Simulation summary

r2SCAN predicts that Au3Pt2Sr8 [Cmmm, #65] has a shortest Sr–Pt bond length of 3.19 Å and a shortest Sr–Au bond length of 3.24 Å.
r²SCAN+rVV10 gives Cd5AgCl12 [C2/m, #12] a shortest Ag–Cl bond length of 2.50 Å and a shortest Cd–Cl bond length of 2.57 Å.
r2SCAN gives CuSn4 [P4/mmm] a shortest Cu–Sn bond length of 2.77 Å.
r2SCAN gives La13Al2 [P-1] a shortest La–Al bond length of 3.23 Å and a minimum La–La interatomic distance of 3.36 Å.